orthorhombic Eu2O2(CO3) in Cmcm by r²SCAN => unit cell volume 412.5 Å³, number of atoms in the cell 32, volume per atom 12.89 Å³
rhombohedral PbSnSeTe in R3m by PBEsol => unit cell volume (hexagonal axes) 354.3 Å³, number of atoms in the cell 12
KMgCdInSe2S2 in C2 by r²SCAN => unit cell volume (Z = 2) 450.1 Å³, volume per atom 28.13 Å³
tetragonal NaZn2InTe4 in I-42m by HSE06 => unit cell volume 532.0 Å³, number of atoms in the cell 16, volume per atom 33.25 Å³
monoclinic TaAl in P2_1/m by PBEsol => unit cell volume (4 atoms) 65.51 Å³
BN in Fm-3m by WC => unit cell volume (8 atoms) 42.86 Å³
monoclinic NaLiZrSe3 in P2_1/m by r²SCAN => unit cell volume 285.8 Å³, number of formula units Z 2, volume per atom 23.82 Å³
orthorhombic ordered Ge0.8Sn0.2 in Imm2 by PBE => unit cell volume (20 atoms) 529.4 Å³
hexagonal BaAl5 in P6/mmm by r²SCAN => unit cell volume 130.6 Å³, number of atoms in the cell 6
monoclinic ordered Mg0.25Zn0.75Sn0.5Si0.5N2 in C2 by PBE => unit cell volume 390.7 Å³, number of atoms in the cell 32
cubic WNi3 in Pm-3n by LDA => unit cell volume (Z = 2) 91.07 Å³
trigonal ordered WGe0.5Si0.5O4 in P3m1 by PBEsol => unit cell volume (12 atoms) 261.8 Å³
tetragonal ordered Hf0.2Ti0.8N in I4/mmm by r²SCAN => unit cell volume 199.9 Å³, number of atoms in the cell 20
hexagonal CaCdSn in P-62m by LDA => unit cell volume 219.5 Å³, number of atoms in the cell 9, volume per atom 24.39 Å³
monoclinic GeSSe in C2/m by rev-vdW-DF2 => unit cell volume 328.7 Å³, number of atoms in the cell 12
cubic CrRu in Pm-3m by SevenNet-l3i5 (machine-learned potential) => unit cell volume 26.44 Å³, number of formula units Z 1
monoclinic Pb3SnSSe3 in Cm by MACE-MPA-0 (machine-learned potential) => unit cell volume (16 atoms) 462.1 Å³
orthorhombic YSc4InN6 in Pmmm by PBEsol => unit cell volume (12 atoms) 143.2 Å³, volume per atom 11.94 Å³
tetragonal LaMo2Al4 in I4/mmm by r²SCAN => unit cell volume 253.0 Å³, number of formula units Z 2
cubic PtRuAl2 in Fm-3m by r²SCAN => unit cell volume 216.8 Å³, number of formula units Z 4
cubic PbGe in F-43m by PBE => unit cell volume (Z = 4) 268.2 Å³, volume per atom 33.53 Å³
monoclinic dibarium trisilicate (Ba2Si3O8) in P2_1/c by HSE06 => unit cell volume (Z = 4) 823.6 Å³
cubic FLiBe (Li2BeF4) in Fd-3m by r2SCAN0 => unit cell volume (Z = 8) 450.2 Å³, volume per atom 8.040 Å³
tetragonal RbPuS4 in P4/nbm by r²SCAN => unit cell volume 302.2 Å³, number of atoms in the cell 12, volume per atom 25.18 Å³